## GeV<sub>2</sub>O<sub>6</sub> (P4<sub>2</sub>/mnm)
r2SCAN+U results
calculated energy gap: 1.22 eV

## CaS2C2O6H6 (R-3)
HSE06+D3(BJ) results
calculated direct band gap: 6.715 eV

## Mg<sub>13</sub>Ir (C2/m)
r²SCAN results
shear elastic modulus: 31.1 GPa
Young modulus: 76.9 GPa
Poisson's ratio σ: 0.24
crystal density: 2.87 g cm⁻³
bulk modulus under hydrostatic loading: 48.5 GPa
universal anisotropy: 0.37

## Cs<sub>2</sub>NaAs<sub>3</sub>O<sub>9</sub> (R3)
r²SCAN results
K<sub>0</sub>: 22 GPa

## NbNiB<sub>2</sub> (Pnma)
r²SCAN results
niobium electric field gradient (V<sub>zz</sub>): -3.02 ×10²¹ V/m²
Nb-site field-gradient asymmetry parameter: 0.67
abs(C<sub>Q</sub>) for Nb: 23.4 MHz
highest Nb NQR frequency: 3.75 MHz
nickel electric field gradient (V<sub>zz</sub>): -2.43 ×10²¹ V/m²
Ni-site field-gradient asymmetry parameter: 0.98

## CdGeO3 ilmenite (R-3)
r2SCAN with independent particles and HSE06's gap, at long wavelengths results
long-wavelength birefringence in the independent-particle approximation: 0.015
index of refraction n(λ → ∞) at the independent-particle level: 1.97

## Er2B2O5Cl2 (Pbam)
r²SCAN results
ΔE<sub>f</sub>: -3.10 eV atom⁻¹

## HfZrS<sub>3</sub> (C2/m), +2.4% axial strain along [100] at fixed cross-section
MS1 results
density of states N(E) averaged over approximately E<sub>F</sub> ± 0.2 eV: 0.451 states/eV per atom